Calculated properties

- K2URuO6 (Fm-3m): r²SCAN volume of the conventional unit cell 541.6 Å³, number of formula units Z 4
- In2Ga2As3Sb (R3m): PET-OMAD-S (machine-learned potential) unit cell volume (hexagonal axes) 647.2 Å³, number of formula units Z 3
- KScSe2 (R-3m): r2SCAN+rVV10 cell volume (hexagonal axes, Z = 3) 308.3 Å³
- CdSn2TeO8 (C2/m): r²SCAN volume of the unit cell 296.6 Å³, number of atoms in the cell 24
- AgIn2SbTe2 (I-4m2): LDA unit cell volume (Z = 2) 395.5 Å³
- Ta2Fe3Co (P6_3/mmc): r²SCAN cell volume V (Z = 2) 160.1 Å³, volume per atom 13.34 Å³
- Cd2SeTe (P-4m2): BLYP conventional cell volume 140.1 Å³, number of formula units Z 1
- BaPd3Sb (Imma): r²SCAN unit cell volume 481.8 Å³, number of formula units Z 4, volume per atom 24.09 Å³
- Ca2Pd2CoNiP4 (C222): r²SCAN volume of the unit cell (Z = 2) 308.9 Å³
- Cd3TeI4 (I-4m2): r2SCAN+rVV10 unit cell volume 632.3 Å³, number of atoms in the cell 16
- LiMnF3 (P-1): r²SCAN conventional cell volume (20 atoms) 226.6 Å³
- half-Heusler LiMgSb (F-43m): rev-vdW-DF2 conventional cell volume (12 atoms) 292.2 Å³
- NiAu (C2/m): GGA-PBEsol volume of the conventional unit cell 109.3 Å³, number of atoms in the cell 8
- SrCaRu2O6 (Amm2): SevenNet-0 (machine-learned potential) volume of the conventional unit cell 240.0 Å³, number of formula units Z 2
- Rb2PdCl4 (I4/mmm): r2SCAN+rVV10 unit-cell volume (14 atoms) 389.1 Å³
- FeCoNi (I4mm): MACE-MPA-0 (machine-learned potential) cell volume V 67.70 Å³, number of atoms in the cell 6